Task: estimate the r2SCAN result for the amorphous-SiO2/mostly crystalline HfO2 interface with an oxide layer of Sm and Ga in a 75:25 ratio (remark: a learned potential made the glass).
Answer: ΔV_th -0.354 V, added thickness 2.627 Å and per-cation energy referenced to the corresponding crystalline oxide -0.122 eV